Formula; Symmetry; Functional; Result
In5Ir2Y4; No. 10; r2SCAN meta-GGA; "interband ε_2 at 3 eV 11; interband ε_2 at 5 eV 7.4"
AuMo6Se6; No. 12; r2SCAN+rVV10; "interband ε_2 at 3 eV 16; interband ε_2 at 5 eV 12"
Ca2PtGe; Amm2; r2SCAN meta-GGA; "interband ε_2 at 0.5 eV 13; interband ε_2 at 0.75 eV 8.4; interband ε_2 at 1 eV 8.5; interband ε_2 at 1.25 eV 13; interband ε_2 at 1.5 eV 14; interband ε_2 at 2 eV 13"
Ga4LaPdRu2; No. 166; r2SCAN meta-GGA; "interband ε_2 at 3 eV 11; interband ε_2 at 5 eV 6.3"
alpha-AuSe; -; r2SCAN+rVV10; "interband ε_2 at 0.5 eV 1.1; interband ε_2 at 0.75 eV 0.50; interband ε_2 at 1 eV 3.5; interband ε_2 at 1.25 eV 12; interband ε_2 at 1.5 eV 20; interband ε_2 at 2 eV 11"
Al3MoZr4; No. 123; r2SCAN meta-GGA; "interband ε_2 at 3 eV 20; interband ε_2 at 5 eV 7.1"
AgCTi2; No. 194; r2SCAN meta-GGA; "interband ε_2 at 0.5 eV 45; interband ε_2 at 0.75 eV 41; interband ε_2 at 1 eV 54; interband ε_2 at 1.25 eV 42; interband ε_2 at 1.5 eV 21; interband ε_2 at 2 eV 12"
Al6BaSr2; No. 191; r2SCAN meta-GGA; "interband ε_2 at 0.5 eV 32; interband ε_2 at 0.75 eV 19; interband ε_2 at 1 eV 18; interband ε_2 at 1.25 eV 25; interband ε_2 at 1.5 eV 16; interband ε_2 at 2 eV 6.3"
Bi4PdPt2; No. 12; r2SCAN+rVV10; "interband ε_2 at 0.5 eV 94; interband ε_2 at 0.75 eV 70; interband ε_2 at 1 eV 54; interband ε_2 at 1.25 eV 36; interband ε_2 at 1.5 eV 28; interband ε_2 at 2 eV 19"
BaGa3; No. 194; r2SCAN meta-GGA; "interband ε_2 at 0.5 eV 70; interband ε_2 at 0.75 eV 40; interband ε_2 at 1 eV 24; interband ε_2 at 1.25 eV 20; interband ε_2 at 1.5 eV 18; interband ε_2 at 2 eV 11"
Au2In9Sr3; No. 71; r2SCAN meta-GGA; "interband ε_2 at 0.5 eV 68; interband ε_2 at 0.75 eV 63; interband ε_2 at 1 eV 47; interband ε_2 at 1.25 eV 35; interband ε_2 at 1.5 eV 31; interband ε_2 at 2 eV 24"
CuHfZnZr; No. 216; r2SCAN meta-GGA; "interband ε_2 at 3 eV 13; interband ε_2 at 5 eV 9.1"
CaGa9Ir2; No. 191; r2SCAN meta-GGA; "interband ε_2 at 0.5 eV 14; interband ε_2 at 0.75 eV 15; interband ε_2 at 1 eV 18; interband ε_2 at 1.25 eV 22; interband ε_2 at 1.5 eV 24; interband ε_2 at 2 eV 36"
YZr11; No. 191; r2SCAN meta-GGA; "interband ε_2 at 3 eV 16; interband ε_2 at 5 eV 7.7"
Ba2Ge4In3Mg; No. 115; r2SCAN meta-GGA; "interband ε_2 at 0.5 eV 23; interband ε_2 at 0.75 eV 21; interband ε_2 at 1 eV 18; interband ε_2 at 1.25 eV 13; interband ε_2 at 1.5 eV 13; interband ε_2 at 2 eV 20"
Al3Co; No. 136; r2SCAN meta-GGA; "interband ε_2 at 0.5 eV 34; interband ε_2 at 0.75 eV 43; interband ε_2 at 1 eV 31; interband ε_2 at 1.25 eV 25; interband ε_2 at 1.5 eV 20; interband ε_2 at 2 eV 17"
cubic perovskite EuH3Li; -; r2SCAN meta-GGA; "interband ε_2 at 0.5 eV 4.6; interband ε_2 at 0.75 eV 5.7; interband ε_2 at 1 eV 5.4; interband ε_2 at 1.25 eV 3.5; interband ε_2 at 1.5 eV 2.2; interband ε_2 at 2 eV 2.6"
SrPt6Al12; R-3m; r2SCAN meta-GGA; "interband ε_2 at 0.5 eV 36; interband ε_2 at 0.75 eV 24; interband ε_2 at 1 eV 24; interband ε_2 at 1.25 eV 28; interband ε_2 at 1.5 eV 31; interband ε_2 at 2 eV 25"
CaZr2Ir2; I4/mmm; r2SCAN meta-GGA; "interband ε_2 at 0.5 eV 43; interband ε_2 at 0.75 eV 18; interband ε_2 at 1 eV 17; interband ε_2 at 1.25 eV 13; interband ε_2 at 1.5 eV 14; interband ε_2 at 2 eV 12"
AlPd12Zr3; No. 123; r2SCAN meta-GGA; "interband ε_2 at 3 eV 17; interband ε_2 at 5 eV 8.2"
Au3MgZn2; No. 123; r2SCAN meta-GGA; "interband ε_2 at 0.5 eV 35; interband ε_2 at 0.75 eV 52; interband ε_2 at 1 eV 30; interband ε_2 at 1.25 eV 17; interband ε_2 at 1.5 eV 14; interband ε_2 at 2 eV 21"
Sc4SiCSb; Cmcm; r2SCAN meta-GGA; "interband ε_2 at 3 eV 13; interband ε_2 at 5 eV 8.3"
Y4ZrRh5; P4/mmm; r2SCAN meta-GGA; "interband ε_2 at 3 eV 9.8; interband ε_2 at 5 eV 9.9"
Ca2PtZn; No. 38; r2SCAN meta-GGA; "interband ε_2 at 0.5 eV 42; interband ε_2 at 0.75 eV 35; interband ε_2 at 1 eV 26; interband ε_2 at 1.25 eV 21; interband ε_2 at 1.5 eV 14; interband ε_2 at 2 eV 11"